DFT results

Compound; Space group; Theory; Result
Sc4Sb2Se9; Cm; r²SCAN+D3(BJ); "cell volume V 750.7 Å³; number of formula units Z 2; volume per atom 25.02 Å³"
La2NiAlO6; No. 123; DFT-PBEsol; unit cell volume (10 atoms) 107.8 Å³
C20H20N2O8Zn; No. 2; r²SCAN+rVV10; "unit-cell volume 444.2 Å³; number of atoms in the cell 51; volume per atom 8.710 Å³"
Li3Mn2Cr3Se8; No. 164; r²SCAN+rVV10; "volume of the conventional unit cell 293.1 Å³; number of formula units Z 1"
Pt2GeSi; No. 26; DFT-PBEsol; "volume of the conventional unit cell 124.7 Å³; number of formula units Z 2"
NbSiC2; No. 186; DFT-PBEsol; "unit cell volume (Z = 2) 97.28 Å³; volume per atom 12.16 Å³"
rhombohedral LaGaO3; No. 167; DFT-PBEsol; "volume of the unit cell (hexagonal axes, Z = 6) 351.3 Å³; volume per atom 11.71 Å³"
Ba2ScGaO4F2; No. 139; MACE-MPA-0 (machine-learned potential); cell volume (20 atoms) 284.3 Å³